{"compound": "BaMnAgP", "space_group": "P4/nmm", "method": "r²SCAN + spin-orbit coupling", "magnetocrystalline anisotropy (MCA) [meV per magnetic atom]": 0.090}
{"compound": "Mn2TiSn", "space_group": "P4/mmm", "method": "r²SCAN + spin-orbit coupling", "magnetocrystalline anisotropy (MCA) [meV per magnetic atom]": -0.12, "spin contribution to the magnetization [T]": 0.89}